Calculated properties

According to DFT (PBEsol), 1T-nickel ditelluride [#164] has a ΔHf of -0.3 eV atom⁻¹. In the lab, it shows a formation enthalpy of -21 kcal/mol (298 K). According to DFT (r2SCAN), Ag5Au3Si2 [Pmma] (no spin) has a ΔHf of 0.0 eV atom⁻¹. According to DFT (PBEsol), rhombohedral CdAl4Sb4O [#160] has a ΔHf of -0.3 eV atom⁻¹. At the HSE06, corrected for spin-orbit coupling level, orthorhombic LaPt [#63] shows a ΔHf of -1.2 eV atom⁻¹. Measurements on it find a formation enthalpy of -1.03 eV/atom (298 K, high temperature calorimetry).